formula	symmetry	system	theory	remark	result	experiment
Cr1 O9 Sb2 Sr3	P3̄m1	-	r2SCAN+U	-	bulk modulus B 160 GPa	-
Ag3 Nb1 S2 Se2	Cmm2	silver on the niobium site	r2SCAN+rVV10 with HSE06 band edges	further charges may be stable	(+/0) donor level above the valence band 0.31 eV; (+/0) donor level below the conduction band 1.97 eV; (0/-) acceptor level above the valence band 0.96 eV; (0/-) acceptor level below the conduction band 1.32 eV; (-/2-) double acceptor level above the valence band 1.77 eV; (-/2-) double acceptor level below the conduction band 0.51 eV	-
RhPt2Sn	P4/mmm	-	DFT-PBEsol	-	minimum optical phonon frequency ω_min at the Γ point (imaginary modes negative) 100.9 cm-1	-
Ba1 Hf2 Pb1 S4 Se2	Pmn2₁	-	HSEsol	without LO-TO splitting	top zone-centre optical mode 402 cm-1	-
rubidium thallium silver bromide (Rb₂TlAgBr₄)	Cmcm	-	r2SCAN+rVV10	-	Rb 4p PDOS per atom integrated over occupied states 6.0; centroid of the occupied Rb 4p PDOS (E_VBM = 0) -9.21 eV; Tl 6s PDOS per atom integrated over occupied states 2.0; centroid of the occupied Tl 6s PDOS (E_VBM = 0) -3.56 eV; Tl 6p PDOS per atom integrated over occupied states 0.8; Ag 4d PDOS per atom integrated over occupied states 9.9	-
ScRhPt₂ intermetallic	P4/mmm	-	optB88-vdW	-	electronic density of states near the Fermi level (within about 0.2 eV) 0.899 states/eV per atom; average Fermi velocity 4.033 10⁵ m/s	-
MgSiO3	Pbca	-	DFT-r2SCAN	-	44 component of the elastic stiffness tensor in Voigt notation 82.0 GPa; 55 component of the elastic stiffness tensor in Voigt notation 86.7 GPa; 66 component of the elastic stiffness tensor in Voigt notation 79.3 GPa	-
strontium lanthanum fluoride (SrLa₅F₁₇)	Cm	-	DFT-r2SCAN	-	closest La–F contact distance 2.37 Å; closest Sr–F contact distance 2.50 Å	-
Ca2B5	C2/c	-	DFT-r2SCAN	-	44 component of the elastic stiffness tensor in Voigt notation 75.9 GPa; 55 component of the elastic stiffness tensor in Voigt notation 95.3 GPa; 66 component of the elastic stiffness tensor in Voigt notation 30.4 GPa; 15 component of the elastic stiffness tensor in Voigt notation 57.3 GPa; 25 component of the elastic stiffness tensor in Voigt notation -14.3 GPa; 35 component of the elastic stiffness tensor in Voigt notation -22.3 GPa	-
strontium bismuth aluminum sulfide (Sr₂BiAlS₅)	Cmc2₁	positive charge carriers (holes)	r2SCAN + spin-orbit coupling	-	Seebeck coefficient at 600 K and a carrier concentration of 1e+18 cm⁻³ 693 μV/K; Seebeck coefficient at 600 K and a carrier concentration of 1e+19 cm⁻³ 495 μV/K; Seebeck coefficient at 600 K and a carrier concentration of 1e+20 cm⁻³ 299 μV/K; Seebeck coefficient at 600 K and a carrier concentration of 1e+21 cm⁻³ 115 μV/K	-
ordered In₀.₅Al₀.₅P	I4̄2d	silicon atom occupying a phosphorus lattice site	r2SCAN+rVV10, against HSE06's band edges	-	E_C − E_D 2.13 eV; E_A − E_V 0.64 eV; min(E_T − E_V, E_C − E_T) for the deepest defect level 0.64 eV; acceptor PL peak energy 1.53 eV; classical capture barrier 3.53 eV	-
scandium titanium nitride (Sc₂TiN₃)	Cmmm	-	DFT-r2SCAN	-	ΔE_f -2.09 eV atom⁻¹	-
ordered SrSe₀.₂₅S₀.₇₅	Cmmm	-	DFT-PBEsol	-	ε_∞ (isotropic average) 4.991; directionally averaged long-wavelength refractive index 2.234	-
As2 Si1 Te4	P4₂/m	-	r2SCAN+rVV10	with spin-orbit coupling	energy above the lowest-energy combination of other phases 42 meV per atom	-
calcium tin tungsten oxide (CaSnWO₆)	P312	-	MS-PBEl	-	volume per atom 13.9 Å^3/atom	-
Se1 Te1 W1	P3̄m1	at 600 K	r2SCAN+rVV10	-	50% thermal conductivity accumulation frequency 61 cm-1; 90% thermal conductivity accumulation frequency 99 cm-1	-
barium bismuth niobium oxide (BaBiNbO₆)	P3̄1c	positive charge carriers (holes)	r2SCAN + spin-orbit coupling	The holes are so heavy that they may hop rather than move in bands, which the calculation assumes	(S²σ/τ)_max at T = 300 K 11 ×10¹⁰ W/(m K² s); (S²σ/τ)_max at T = 600 K 14 ×10¹⁰ W/(m K² s)	-
mercury lead chloride (HgPb₂Cl₄)	C2/m	-	vdW-DF3-opt2	-	electron effective mass 0.29 m_e	-
Pb2Gd2O7	Fd-3m	-	DFT-r2SCAN	-	Gd 4f PDOS per atom integrated over occupied states 7.1; centroid of the occupied Gd 4f PDOS (E_VBM = 0) -2.73 eV; O 2p PDOS per atom integrated over occupied states 4.9; centroid of the occupied O 2p PDOS (E_VBM = 0) -2.05 eV	-
Ag2 Al1 B1 O4	I4̄	electron carriers	r2SCAN + spin-orbit coupling	-	(S²σ/τ)_max at T = 300 K 2.6 ×10¹⁰ W/(m K² s); (S²σ/τ)_max at T = 600 K 7.3 ×10¹⁰ W/(m K² s); (S²σ/τ)_max at T = 900 K 13 ×10¹⁰ W/(m K² s)	-
Na3GaF6	R-3	-	DFT-r2SCAN	-	in-plane electron effective mass m*_ab 0.58 m_e; electron mass parallel to the c-axis 0.57 m_e	-
MnSeS	R3m	at 300 K	r2SCAN+rVV10	-	lattice thermal conductivity along the a axis within a single 100 nm grain 20 W/m-K; b-axis lattice thermal conductivity of a single 100 nm grain 20 W/m-K; κ_L ∥ c (within one 100 nm grain) 1.1 W/m-K	-
Ti₅NbSn₃ intermetallic	P6₃/mcm	-	DFT-r2SCAN	-	highest spin moment in any atom-centred sphere 0.66 μ_B	-
Ti4MoN4	I4/m	-	DFT-r2SCAN	-	bulk modulus B 274 GPa	-
titanium niobium gallium carbide (Ti₂Nb₄Ga₃C₃)	C2/c	-	DFT-r2SCAN	-	closest Ti–C contact distance 2.13 Å; closest Nb–C contact distance 2.16 Å; closest Ti–Ga contact distance 2.79 Å	-
B2 iron monoaluminide	-	-	rev-vdW-DF2	-	rigidity modulus μ of the isotropic aggregate 103 GPa; E (polycrystalline average) 260 GPa; aggregate Poisson's ratio 0.264; elastic stiffness constant C11 267 GPa; elastic stiffness constant C12 141 GPa; elastic stiffness constant C13 141 GPa	Young's modulus = 261 GPa (B2)
strontium gold aluminum germanide (Sr₃AuAl₃Ge₂)	P6̄2m	-	DFT-r2SCAN	-	ΔE_f -0.56 eV atom⁻¹	-
ordered Ba₀.₅Sr₀.₅In₂	Imm2	-	DFT-r2SCAN	-	Ba 5d contribution to N(E_F) in states per eV per Ba atom 0.18; Sr 4d contribution to N(E_F) in states per eV per Sr atom 0.15; In 5s contribution to N(E_F) in states per eV per In atom 0.037; In 5p contribution to N(E_F) in states per eV per In atom 0.16	-
Ba₂LaAg₆ intermetallic	P6/mmm	-	DFT-r2SCAN	-	Im ε_inter at ħω = 0.5 eV 32; Im ε_inter at ħω = 0.75 eV 32; Im ε_inter at ħω = 1 eV 28; Im ε_inter at ħω = 1.25 eV 22; Im ε_inter at ħω = 1.5 eV 16; Im ε_inter at ħω = 2 eV 12	-
Zr2TiGeO8	Cmmm	(010) surface, 10.0 Å film	r2SCAN+D3(BJ)	-	VBM depth below vacuum 7.02 eV	-
manganese molybdenum nitride (Mn₃MoN₄)	P6₃/mmc	neutral nitrogen vacancy	DFT-r2SCAN	-	total magnetic moment change ΔM upon vacancy formation 0.13 μ_B	-
zirconium ruthenium oxide (Zr₆RuO)	P1̄	-	DFT-r2SCAN	-	44 component of the elastic stiffness tensor in Voigt notation 70.6 GPa; 55 component of the elastic stiffness tensor in Voigt notation 69.2 GPa; 66 component of the elastic stiffness tensor in Voigt notation 43.4 GPa; 14 component of the elastic stiffness tensor in Voigt notation 1.0 GPa; 15 component of the elastic stiffness tensor in Voigt notation -9.2 GPa; 16 component of the elastic stiffness tensor in Voigt notation 8.4 GPa	-